Simulation summary

With DFT (r2SCAN), we obtain for NbNi5 (Cmmm) an E above hull of 37 meV/atom, a cohesive energy per atom of 5.10 eV/atom, a density of states at the Fermi level of 0.76 per eV per atom, a γ_band of 10.74 mJ/(mol K²) and a ρ of 9.29 g cm⁻³.
Calculations on WSb2O6 (P21) with DFT (r2SCAN) yield a heat capacity Cv at 50 K of 36.0 J/(mol K), a heat capacity Cv at 100 K of 81.9 J/(mol K), a heat capacity Cv at 200 K of 141.3 J/(mol K), a heat capacity Cv at 298 K of 172.8 J/(mol K), a heat capacity Cv at 600 K of 207.9 J/(mol K) and a heat capacity Cv at 1000 K of 217.8 J/(mol K).
With r²SCAN+rVV10, we obtain for ScLa2CaTe4 (P2/m) an E above hull of 63 meV/atom, a cohesive energy per atom of 4.79 eV/atom, a density of states at the Fermi level of 0.59 per eV per atom, a γ_band of 11.20 mJ/(mol K²), a ρ of 5.88 g cm⁻³ and an energy of formation including the spin-orbit interaction of -1.673 eV/atom.
With PBEsol+DMFT, we obtain for MoTa5 (Cmmm) (at p = 16 GPa) a Sommerfeld coefficient γ of 14.802 mJ/(mol K²).
Calculations on ordered CoSe1.5S0.5 (C2/m) with r²SCAN+rVV10 yield an E above hull of 76 meV/atom, a cohesive energy per atom of 3.85 eV/atom, a density of states at the Fermi level of 0.57 per eV per atom, a γ_band of 4.05 mJ/(mol K²) and a ρ of 6.27 g cm⁻³.
With r²SCAN+rVV10, we obtain for LiTcO4·3H2O (P63mc) a heat capacity Cv at 50 K of 40 J/(mol K), a heat capacity Cv at 100 K of 96 J/(mol K), a heat capacity Cv at 200 K of 172 J/(mol K), a heat capacity Cv at 298 K of 218 J/(mol K), a heat capacity Cv at 600 K of 279 J/(mol K) and a heat capacity Cv at 1000 K of 312 J/(mol K).
Calculations on HfMn2Pd8 (C2/m) with DFT (r2SCAN) yield an E above hull of 47 meV/atom, a cohesive energy per atom of 4.69 eV/atom, a density of states at the Fermi level of 0.44 per eV per atom, a γ_band of 11.6 mJ/(mol K²), a ρ of 11.25 g cm⁻³ and an energy of formation including the spin-orbit interaction of -0.538 eV/atom.
Calculations on SbB2O4F (P32) with DFT (r2SCAN) yield a heat capacity Cv at 50 K of 18.4 J/(mol K), a heat capacity Cv at 100 K of 45.6 J/(mol K), a heat capacity Cv at 200 K of 85.6 J/(mol K), a heat capacity Cv at 298 K of 117.6 J/(mol K), a heat capacity Cv at 600 K of 167.2 J/(mol K) and a heat capacity Cv at 1000 K of 186.4 J/(mol K).
With PBEsol+DMFT, we obtain for Ni3Pt4Cu (I4/mmm) a Sommerfeld coefficient γ of 55.248 mJ/(mol K²).
With DFT (r2SCAN), we obtain for Cu10Sb3 alloyed with Pt at 8 of 20 Cu positions and Zn at 1 of 6 Sb positions (remark: it fails the test of stability) a volume change vs. the unreacted elements of -10.25 %, a formation energy of -0.1600 eV/atom and a formation energy relative to competing phases of 0.1438 eV/atom.
With DFT (r2SCAN), we obtain for Nb3B2S (P63/mmc) an E above hull of 87 meV/atom, a cohesive energy per atom of 6.65 eV/atom, a density of states at the Fermi level of 0.35 per eV per atom, a γ_band of 4.98 mJ/(mol K²) and a ρ of 6.80 g cm⁻³.
With r²SCAN, harmonic, at constant volume, we obtain for PdNi3Ge4 (P21/m) a harmonic heat capacity CV at 298 K (r2SCAN) of 187.2 J/(mol K).